r²SCAN+rVV10 gives Ga4GeSb2Te (I-42m) a unit cell volume (16 atoms) of 437.8 Å³ and a volume per atom of 27.36 Å³.
SOGGA gives PbCd5Te5S (R3) a unit cell volume (hexagonal axes) of 1195 Å³, a number of atoms in the cell of 36 and a volume per atom of 33.19 Å³.
LDA gives GeTe (Pmma) a unit cell volume of 128.0 Å³ and a number of formula units Z of 2.
optB88-vdW predicts that TiO2 (P42/nmc) has a volume of the conventional unit cell (Z = 2) of 60.18 Å³ and a volume per atom of 10.03 Å³.
HSE06 gives Cu2ZnSnSe3S (Cm) a cell volume V (16 atoms) of 361.5 Å³.
r²SCAN+rVV10 gives RbHf2TaN4 (P-6m2) a unit cell volume of 104.7 Å³ and a number of atoms in the cell of 8.
PBEsol gives wurtzite InP (P63mc) a cell volume V of 101.3 Å³ and a number of formula units Z of 2.
PBEsol gives GeSc2Se2Te2 (Imm2) a unit cell volume of 362.9 Å³ and a number of atoms in the cell of 14.